DFT results

crystal	symmetry	theory	result
Li2GeO3	Cmc21	PBEsol	unit cell volume 255.0 Å³; number of atoms in the cell 24
Sr2AgSbO6	P21/c	r2SCAN	unit cell volume (Z = 2) 283.0 Å³; volume per atom 14.15 Å³
Li2NiAlO4	C2/c, monoclinic	r2SCAN+U	unit cell volume (Z = 4) 260.2 Å³; volume per atom 8.130 Å³
TiS	I41md, tetragonal	PBEsol	unit cell volume (Z = 4) 114.3 Å³
β-SiC	-	LDA	unit cell volume (Z = 4) 81.98 Å³; volume per atom 10.25 Å³
LuPo	Fm-3m, cubic	r2SCAN+SOC	unit cell volume (8 atoms) 240.9 Å³; volume per atom 30.11 Å³
SrCeCuO4	I4mm, tetragonal	PBE	unit cell volume (Z = 2) 186.7 Å³
Cs2OsBr6	Fm-3m	PBEsol	unit cell volume (36 atoms) 1177 Å³
Y5InSe4	I4/m	PBEsol	unit cell volume (20 atoms) 484.1 Å³
Li2ScAlO4	I-42m	PET-OMAD-S (machine-learned potential)	unit cell volume (16 atoms) 175.2 Å³
Mg5CdS6	Cm, monoclinic	HSE06	unit cell volume 555.1 Å³; number of atoms in the cell 24
BiGaN2	P3m1, trigonal	PBEsol	unit cell volume 62.92 Å³; number of atoms in the cell 4; volume per atom 15.73 Å³